Simulation summary

ZrTiN2 [P2/m]
functional: r²SCAN
volume of the conventional unit cell (4 atoms): 43.69 Å³
volume per atom: 10.92 Å³

CdI2-type titanium ditelluride
functional: optB86b-vdW
volume of the conventional unit cell (Z = 1): 79.27 Å³
volume per atom: 26.42 Å³

Li$_{9}$NTe$_{3}$ [Pm-3m, No. 221]
functional: GGA-PBEsol
volume of the conventional unit cell: 219.4 Å³
number of formula units Z: 1
volume per atom: 16.88 Å³

Sr$_{4}$SeSBr$_{4}$ [C2/m, No. 12]
functional: HSE06+D3
volume of the conventional unit cell (20 atoms): 678.5 Å³
volume per atom: 33.92 Å³

CoMnCaP$_{2}$ [I-4m2, No. 119]
functional: r²SCAN
volume of the conventional unit cell: 146.2 Å³
number of atoms in the cell: 10
volume per atom: 14.62 Å³

ZnPbTe$_{2}$ [R-3m, No. 166]
functional: CHGNet 0.3.0 (machine-learned potential)
volume of the conventional unit cell (hexagonal axes, 12 atoms): 353.1 Å³

InOsO$_{4}$ [P2$_{1}$/c, No. 14]
functional: MACE-MPA-0 (machine-learned potential)
volume of the conventional unit cell: 146.0 Å³
number of atoms in the cell: 12

AlAgLi$_{2}$As$_{2}$ [P4$_{2}$/nnm, No. 134]
functional: r2SCAN+rVV10
volume of the conventional unit cell (Z = 2): 219.0 Å³
volume per atom: 18.25 Å³

SnCr$_{2}$O$_{6}$ [P4$_{2}$/mnm, No. 136]
functional: r2SCAN+U
volume of the conventional unit cell (Z = 2): 186.1 Å³

ordered Sc$_{0.5}$Al$_{0.5}$N [P3m1, No. 156]
functional: GGA-PBE
volume of the conventional unit cell: 50.24 Å³
number of atoms in the cell: 4

Sn$_{8}$GeSi$_{7}$ [P-4, No. 81]
functional: PET-OMat-S (machine-learned potential)
volume of the conventional unit cell: 446.1 Å³
number of formula units Z: 1

Ti2AgAl [I4/mmm]
functional: optB86b-vdW
volume of the conventional unit cell: 130.2 Å³
number of formula units Z: 2
volume per atom: 16.27 Å³

Sc$_{5}$Te$_{3}$ [Pnma, No. 62]
functional: r²SCAN
volume of the conventional unit cell: 735.0 Å³
number of atoms in the cell: 32

SnCd$_{4}$S$_{3}$Se$_{2}$ [Imm2, No. 44]
functional: PET-OMAD-S (machine-learned potential)
volume of the conventional unit cell (20 atoms): 428.7 Å³

Ni$_{2}$HgS$_{3}$ [P-3m1, No. 164]
functional: r²SCAN
volume of the conventional unit cell (12 atoms): 203.4 Å³

La2MgZrO6 [R-3]
functional: r²SCAN
volume of the conventional unit cell (hexagonal axes, 30 atoms): 395.4 Å³